Simulation summary

compound, symmetry, case, theory, remark, result
MgPbHgSnTe₄, P2/m, -, GGA-PBEsol, -, calculated E_g 0.00 eV
CaPdZn₂Ge, Imm2, "(100) slab, 6.2-Å-thick slab", r2SCAN meta-GGA, -, calculated E_g 0.00 eV
Ca₂SnTe₃, P3̄m1, "(112̄0) slab, 13.4-Å-thick slab", MS1, -, surface electron affinity (EA) 2.96 eV
9R-barium ruthenium trioxide, R3̄m, +1.8% [11̄00]/[112̄0] shear strain, r2SCAN meta-GGA, -, lowest ω_opt(Γ) (< 0 if imaginary) 69.97 cm⁻¹
BaCdTe₂, P3m1, -, r2SCAN+rVV10, -, modulus of rigidity 8 GPa; Young's modulus E 21 GPa
Ta(110) on LaAlO3(11−20) (rhombohedral perovskite structure), -, -, r2SCAN+rVV10, -, metal–substrate distance 1.58 angstrom
HfPtNiGa, F4̄3m, -, DFT-LDA, doubtful: it includes the strain energy of another functional's geometry, formation enthalpy -0.73 eV atom⁻¹
TaCo₄Al₃, I4/mmm, "(100) slab, 4.1-Å-thick slab", GGA-PBEsol, -, average DOS within approximately ±0.2 eV of the Fermi level 0.954 states/eV per atom; highest spin magnetic moment among all atomic sites 0.000 μB